Crystal; Symmetry; System; Functional; Remark; Result; measured
La3CaSb4; Pm-3m; -; r²SCAN+rVV10; -; "shear modulus G 20.8 GPa; elastic modulus 55.1 GPa; ν 0.33; density 5.71 g/cc; incompressibility K 52.5 GPa; universal anisotropy 3.8"; -
Zr2V2FeCo; Amm2; -; DFT (r2SCAN); -; "mean Zr Bader volume 15.1 Å3; mean V Bader volume 14.7 Å3; mean Fe Bader volume 17.2 Å3; mean Co Bader volume 16.3 Å3"; -
RhTl3O6; R-3; -; DFT (r2SCAN); -; incompressibility 131 GPa; -
(H3O)AsF6; P-1; -; r²SCAN+rVV10; -; "C45 3.7 GPa; C46 -1.2 GPa; C56 -0.6 GPa"; -
ZnRuLa4; C2/c; -; DFT (r2SCAN); -; electronic DOS at the Fermi energy 1.08 per eV per atom; -
Rh(111) on ZnO(11−20) (wurtzite structure); -; -; r²SCAN+rVV10 with HSE06 band edges; -; electron Schottky barrier 0.36 eV; -
I-42d zinc germanium phosphide (100) on F-43m aluminum phosphide (100), lattice match 2; -; -; r²SCAN+rVV10; -; d_min across the interface 2.31 Å; -
Fm-3m triiron silicide (110) on Pnma antimony trisulfide (100); -; -; r²SCAN+rVV10; -; "minimum atom–atom distance between film and substrate 2.20 Å; interface dipole potential 0.29 eV"; -
CuHf2Si4; Cmcm; (010) facet, top layer Si, then Hf; DFT (r2SCAN); -; E_surf 1.83 J/m2; -
MoVLiO6; C2/m; -; hybrid DFT (HSE06); -; "computed smallest direct gap 4.15 eV; computed band gap with SOC 4.13 eV"; -
HfCaNa2Te4; P2/m; under 2 GPa; revM11; -; computed minimum direct band gap 5.153 eV; -
lead palladium oxide; Imma; electron transport; HSE06+SOC; -; "thermoelectric power at 900 K and a carrier density of 1e+18 cm⁻³ -591 μV K⁻¹; thermoelectric power at 900 K and a carrier density of 1e+19 cm⁻³ -500 μV K⁻¹; thermoelectric power at 900 K and a carrier density of 1e+20 cm⁻³ -306 μV K⁻¹; thermoelectric power at 900 K and a carrier density of 1e+21 cm⁻³ -130 μV K⁻¹"; -
hexagonal Gd2O2S; P-3m1; -; DFT (r2SCAN); -; "shear modulus G 65.7 GPa; elastic modulus 167 GPa; ν 0.27; density 7.33 g/cc; incompressibility K 121 GPa; universal anisotropy 0.10"; density 7.3 g/cm³ (Tb-activated phosphor)
WTe2 on PdSe2; -; -; r²SCAN+rVV10 with HSE06 band edges; this method failed a lab check: barrier for holes; band offset VBM(bottom layer) − VBM(top layer) -1.14 eV; -
WTaO6; Fm-3m; -; hybrid DFT (HSE06); -; computed band gap in one spin channel 3.38 eV; -
Pt2FeHf; I4/mmm; -; DFT (r2SCAN); -; "ε2^inter(3 eV) 17; ε2^inter(5 eV) 11"; -
Zn2CdSeTe2; P3m1; -; DFT (r2SCAN); -; direction-averaged hole mass mh (harmonic mean) 0.245 m0; -
Ir7Ru3; C2/m; -; DFT (r2SCAN); -; electronic DOS at the Fermi energy 0.83 per eV per atom; -
AlPt6La2B; I4mm; -; DFT (r2SCAN); -; "mean La Bader volume 19.2 Å3; mean Pt Bader volume 21.8 Å3; mean Al Bader volume 4.8 Å3; mean B Bader volume 7.6 Å3"; -
BaAsF; Cmcm; (001) in-plane biaxial strain of +1%; DFT (r2SCAN); -; "longest F bond length in the first coordination shell 2.681 Å; out-of-plane strain normal to (001) -0.356 %"; -
ZnRhZrSc; F-43m; -; DFT (r2SCAN); -; "ε2^inter(3 eV) 12; ε2^inter(5 eV) 13"; -
SrSb2F12; P-1; O on F's site, site 2i at 0.44 0.79 0.09, in the growth that favours it most; r²SCAN+rVV10 with HSE06 band edges; -; formation energy (EF = Eg/2) 1.98 eV; -
PuSb4O12; Im-3; -; hybrid DFT (HSE06); -; computed smallest direct gap 3.70 eV; -
Al2Ga5P3Sb4; R3m; (0001) in-plane biaxial strain of +2%; MACE-MPA-0 (machine-learned potential); -; "total energy per atom referenced to zero strain 7.610 meV per atom; average in-plane stress (σxx + σyy)/2 (tensile > 0) 2.315 GPa"; -
Ta2LiNaSe4; P-3m1; -; r²SCAN shifted to the HSE06 gap; -; "computed optical absorption onset relative to Eg 0.79 eV; direct absorption onset at α = 10 μm⁻¹ 1.77 eV; coefficient of direct absorption for 589 nm light 22 per μm; photovoltaic efficiency limit of a 0.5 μm film from direct optical transitions 12.6 %"; -
Ni5FeV2; Pbam; -; DFT (r2SCAN); -; "V 3d PDOS at EF (states/eV/V atom) 1.14; Fe 3d PDOS at EF (states/eV/Fe atom) 0.43; Ni 3d PDOS at EF (states/eV/Ni atom) 0.45"; -
Sn3Se4; R-3m; -; DFT (PBEsol); -; "logarithmically averaged phonon energy ħω_log 8.7 meV; intrinsic London penetration depth 79 nm; coherence length ξ of the defect-free superconductor 312 nm; superconducting gap anisotropy on the Fermi surface 50 %; product λ⟨ω²⟩ of EPC constant and mean square phonon frequency 77 meV²"; -
ordered In0.25Ga0.75N; P3m1; -; DFT (r2SCAN); -; "position of the strongest Raman peak 725 cm^-1; area % of the strongest Raman peak 38; Raman efficiency dS/dΩ of the most intense line 450 ×10⁻⁹ per cm per sr; combined scattering efficiency of all Raman-active modes 1200 ×10⁻⁹ per cm per sr; average electronic dielectric constant 6.13"; -
beta-gallium selenide; -; substitutional oxygen impurity at the selenium site, in the growth limit that most favours this defect; r²SCAN+rVV10 with HSE06 band edges; -; formation energy (EF = Eg/2) 0.93 eV; -
PdSr3NaO6; R-3c; -; DFT (r2SCAN); -; magnetization M 0.09 μ_B/atom; -
CeTeCl; P4/nmm; -; HSE03; -; largest atomic spin magnetic moment 0.983 Bohr magnetons; -
CdRbP; P63/mmc; -; r²SCAN+rVV10; -; "electron effective mass in the ab plane 0.068 m0; c-axis electron effective mass 0.33 m0"; -